First-principles data

r2SCAN gives the (001) surface of CuAuF4 in P-1 (ending in Au over F) a surface energy of 0.31 J/m².
r2SCAN with HSE06 band edges gives P substituting for S in indium(II) sulfide in Pnnm, no. 58 (in the growth limit that most favours this defect) (remark: further charges may be stable) a formation energy with Fermi level in mid gap of 1.15 eV.
r2SCAN gives ZnSc2O4 in Fd-3m, no. 227 a rms displacement along one axis at 0 K (Zn) of 0.042 Å, a rms displacement along one axis at 0 K (Sc) of 0.041 Å and a rms displacement along one axis at 0 K (O) of 0.052 Å.
r2SCAN+D3(BJ) gives As substituting for Se (site 5 of 6) in Sn2SSe3 in P1, no. 1 (substituted fraction x = 1/12) a lattice constant a of 3.759 Å, a lattice constant b of 6.599 Å, a lattice constant c of 12.78 Å, a mean distance from the doped site to its 3 nearest neighbours of 2.715 Å and a change in volume per atom of -0.937 %.
HSE06 gives C2H14Cl2CuN10O14 in P-1, no. 2 a calculated band gap of 4.24 eV.
r2SCAN+U predicts that Ca2MnHfO6 in P21/c, no. 14 (remark: without LO-TO splitting) has a highest zone-center phonon frequency of 792 cm⁻¹.
HSE06 gives a randomly mixed alloy of Cu0.25Ag0.75AlTe2 in I-42d, no. 122 a calculated band gap with spin-orbit coupling of 1.97 eV and a calculated gap bowing of 0.21 eV.
r2SCAN shifted to the HSE06 gap gives Na4LiBiO5 in C2/m, no. 12 a refractive index at long wavelengths of 1.85, an electronic permittivity of 3.44, a refractive index at 589 nm of 1.94, a birefringence at long wavelengths of 0.075, a birefringence at 589 nm of 0.088 and an onset of direct absorption at 1 per μm of 3.09 eV.